Calculated properties

Compound, Symmetry, Functional, Result
TlBiTe2, R-3m, r2SCAN+rVV10, unit cell volume (hexagonal axes) 416.3 Å³; number of formula units Z 3
Cu24As7PoS31Cl, Cm, r2SCANh, volume of the unit cell 2356 Å³; number of formula units Z 2